| formula | space group | functional | total magnetic moment per formula unit [μB] |
|---|---|---|---|
| AuFe$_{3}$O | Cmcm | r2SCAN | 9.6 |
| Rb2PtS2 | Immm | r2SCAN+rVV10 | 0.00 |
| Y$_{2}$NI$_{2}$F | Pccm | vdW-DF3-opt2 | 0.00 |
| BF$_{15}$C$_{2}$Se | P1 | r2SCAN+D4 | 0.00 |